Simulation summary

compound  space group  system  functional  surface G0W0 ionization potential [eV]  surface electron affinity χ at the G_0W_0 level [eV]  G0W0 driving force for photocatalytic hydrogen evolution at pH 7 [eV]  depth of the G₀W₀ valence band maximum below the water oxidation level at pH 7 [eV]  limiting driving force for water splitting at pH 7 on the most stable surface (G0W0) [eV]
luzonite-type InGa3P4  P-43m  (110) slab  band alignment in G0W0 (on r2SCAN's bands)  6.16  3.92  0.11  0.90  0.11